{"compound": "monoclinic AuNb2S6", "space_group": "C2/m", "method": "r²SCAN+rVV10", "N(EF) with SOC [per eV per atom]": 0.22}
{"compound": "tetragonal Zr4NiBi2", "space_group": "I4/mcm", "method": "r²SCAN", "N(EF) with SOC [per eV per atom]": 0.88}
{"compound": "tetragonal TiNiPtGa", "space_group": "I-4m2", "method": "r²SCAN", "N(EF) with SOC [per eV per atom]": 0.16}
{"compound": "orthorhombic Nb3W2Mo3", "space_group": "Immm", "method": "r²SCAN", "N(EF) with SOC [per eV per atom]": 0.48}
{"compound": "hexagonal YMgPt2P2", "space_group": "P63/mmc", "method": "r²SCAN", "N(EF) with SOC [per eV per atom]": 0.30, "cohesive energy per atom with spin-orbit coupling (SOC) [eV per atom]": 4.98}
{"compound": "hexagonal Zr2Ti3Ir", "space_group": "P63/mmc", "method": "r²SCAN", "N(EF) with SOC [per eV per atom]": 0.99, "cohesive energy per atom with spin-orbit coupling (SOC) [eV per atom]": 5.72}
{"compound": "tetragonal La5Au4Ga", "space_group": "P4/mmm", "method": "r²SCAN", "N(EF) with SOC [per eV per atom]": 0.65}
{"compound": "cubic PdCr2Te4", "space_group": "Fd-3m", "method": "r²SCAN+rVV10", "N(EF) with SOC [per eV per atom]": 0.42}